Calculated properties

Formula & Symmetry & System & Functional & Remark & Result & experimental value \\
\hline
Sr2AgF8 & Immm, no. 71 & - & HSE06 & - & calculated bandgap energy 2.84 eV & - \\
zinc fluorozirconate & R-3, no. 148 & 300 K & r²SCAN & - & cubic-to-harmonic force ratio in percent at classical thermal displacements 21; four-phonon share of heat-carrying phonon scattering in per cent 19; percentage contribution of tunneling to thermal conductivity 16 & - \\
CuAu-I ordered InGaAs2 & - & - & vdW-DF3-opt1 & - & calculated bandgap energy 0.00 eV & Ga0.5In0.5As (alloy): band gap = 0.8 eV (polycrystal, 100 K, direct, n = 5e16 to 2.5e18 cm-3, photoconductivity) \\
dimagnesium tricarbide & C2/m, no. 12 & Si_C, Wyckoff site 2a, x = 0, y = 0, z = 0 & r2SCAN with HSE06 band edges & - & E(-/0) - E_VBM 1.70 eV; E_CBM - E(-/0) 0.60 eV; E(2-/-) - E_VBM 2.10 eV; E_CBM - E(2-/-) 0.20 eV & - \\
Nb4AuZnC2 & P-6m2, no. 187 & - & r²SCAN & - & D(EF) 0.52 per eV per atom & - \\
VCoGa & P6_3/mmc, no. 194 & - & r²SCAN & - & reflectance (λ = 450 nm) 49 %; reflectance (λ = 550 nm) 61 %; reflectance (λ = 633 nm) 67 %; reflectance (λ = 650 nm) 67 % & - \\
RbCa2O6I & R-3, no. 148 & - & SevenNet-l3i5 (machine-learned potential) & - & Hill-averaged shear modulus GH 32.58 GPa; Hill-averaged Young's modulus 82.93 GPa; C11 116.9 GPa; C12 48.56 GPa; C13 24.29 GPa; C33 120.5 GPa & - \\
LiAc3Cr2O9 & C2, no. 5 & - & r2SCAN+U & - & incompressibility 161 GPa & - \\
MgLiCuSnS4 & I-4, no. 82 & (001) biaxial strain, ε = +3% & r²SCAN & without LO-TO splitting & highest Γ-point phonon frequency 367 cm^-1 & - \\
Cu3Co4Ge2 & P-3m1 & - & PBEsol & - & lowest zone-center optical phonon frequency (negative if imaginary) 96.75 cm^-1 & - \\
Pd3Tl2S2 & R-3m, no. 166 & - & r²SCAN & - & color coordinate L* 68; a* 9; b* coordinate in CIELAB colour space 1; metric chroma C*ab 9 & - \\
LaBiO2Se & P21/m & - & r²SCAN & - & hole effective mass along [010] 0.49 m₀; mh* at 4° from [10−1] 2.8 m₀; mh* at 5° from [101] 7.7 m₀ & - \\
TiNi2 & Cmcm & +2% uniaxial strain along [010], other dimensions held & SevenNet-0 (machine-learned potential) & - & lowest zone-center optical phonon frequency (negative if imaginary) 118.5 cm^-1 & - \\
Sc4AuGeO & Cmcm & - & r²SCAN & - & modulus of the oxygen nuclear quadrupole coupling e²Qq/h 2.12 MHz; highest zero-field quadrupole resonance frequency of the O nuclei 0.636 MHz & - \\
YCr(BO3)2 & R-3, no. 148 & 600 K & r2SCAN+U & - & κL along a in a single 100 nm grain 4.9 W/(m K); intragranular κ_lat along the b axis (grain size 100 nm) 4.9 W/(m K); lattice contribution to the thermal conductivity along c within one grain of size 100 nm 3.5 W/(m K) & - \\
CeBiCl6 & C2/m & - & r2SCAN+rVV10 & - & magnetic moment 0.12 Bohr magnetons per atom & - \\